Calculated properties

1. bismuth copper oxysulfide (space group #129): r2SCAN field gradient Vzz (Bi) -12.1 ×10²¹ V/m², field gradient's asymmetry (Bi) 0.00, quadrupole coupling size (Bi) 124 MHz, highest NQR line (Bi) 20.7 MHz, field gradient Vzz (Cu) -0.40 ×10²¹ V/m², field gradient's asymmetry (Cu) 0.00
2. Ba3ThZr2O9 (space group #164): r2SCAN field gradient Vzz (Th) -21.1 ×10²¹ V/m², field gradient's asymmetry (Th) 0.00, quadrupole coupling size (Th) 1583 MHz, highest NQR line (Th) 475 MHz, field gradient Vzz (Zr) 0.96 ×10²¹ V/m², field gradient's asymmetry (Zr) 0.00
3. Na2LiFeN2 (space group #72): r²SCAN+rVV10 field gradient Vzz (Na) 0.41 ×10²¹ V/m², field gradient's asymmetry (Na) 0.40, quadrupole coupling size (Na) 1.03 MHz, highest NQR line (Na) 0.531 MHz, field gradient Vzz (Li) 0.08 ×10²¹ V/m², field gradient's asymmetry (Li) 0.39
4. CrNiAs (space group #189): r2SCAN field gradient Vzz (Cr) 1.07 ×10²¹ V/m², field gradient's asymmetry (Cr) 0.56, quadrupole coupling size (Cr) 3.89 MHz, highest NQR line (Cr) 2.04 MHz, field gradient Vzz (Ni) 0.94 ×10²¹ V/m², field gradient's asymmetry (Ni) 0.13
5. TiRuIrPt (space group Pmmm): r2SCAN field gradient Vzz (Ti) -0.57 ×10²¹ V/m², field gradient's asymmetry (Ti) 0.06, quadrupole coupling size (Ti) 3.42 MHz, highest NQR line (Ti) 0.732 MHz
6. NiRuIn2 (space group #123): r2SCAN field gradient Vzz (Ni) 0.90 ×10²¹ V/m², field gradient's asymmetry (Ni) 0.00, quadrupole coupling size (Ni) 3.54 MHz, highest NQR line (Ni) 1.77 MHz, field gradient Vzz (Ru) 0.23 ×10²¹ V/m², field gradient's asymmetry (Ru) 0.00
7. MgCu4Ag (space group F-43m): r2SCAN field gradient Vzz (Mg) 0.00 ×10²¹ V/m², field gradient Vzz (Cu) -5.74 ×10²¹ V/m², field gradient's asymmetry (Cu) 0.00, quadrupole coupling size (Cu) 30.6 MHz, highest NQR line (Cu) 15.3 MHz, field gradient Vzz (Ag) 0.00 ×10²¹ V/m²
8. Na2BiPuO6 (space group R3): r²SCAN+U field gradient Vzz (Bi) -0.57 ×10²¹ V/m², field gradient's asymmetry (Bi) 0.25, quadrupole coupling size (Bi) 5.82 MHz, highest NQR line (Bi) 0.964 MHz
9. Ti3GaO (space group Cmcm): r2SCAN field gradient Vzz (Ga) 7.80 ×10²¹ V/m², field gradient's asymmetry (Ga) 0.48, quadrupole coupling size (Ga) 32.3 MHz, highest NQR line (Ga) 16.7 MHz, field gradient Vzz (O) 1.33 ×10²¹ V/m², field gradient's asymmetry (O) 0.89
10. TlLaZnSe3 (space group #63): r²SCAN+rVV10 field gradient Vzz (Tl) -4.15 ×10²¹ V/m², field gradient's asymmetry (Tl) 0.46, field gradient Vzz (La) 5.27 ×10²¹ V/m², field gradient's asymmetry (La) 0.01, quadrupole coupling size (La) 26.2 MHz, highest NQR line (La) 5.62 MHz
11. Sr6N3H2I (space group #164): r2SCAN field gradient Vzz (H) 0.015 ×10²¹ V/m², field gradient's asymmetry (H) 0.00, quadrupole coupling size (H) 0.0010 MHz, highest NQR line (H) 0.0008 MHz, field gradient Vzz (I) 22.8 ×10²¹ V/m², field gradient's asymmetry (I) 0.00
12. KAg2Sb2 (space group C2/m): r²SCAN+rVV10 field gradient Vzz (K) -0.15 ×10²¹ V/m², field gradient's asymmetry (K) 0.70, quadrupole coupling size (K) 0.220 MHz, highest NQR line (K) 0.119 MHz, field gradient Vzz (Ag) 2.55 ×10²¹ V/m², field gradient's asymmetry (Ag) 0.38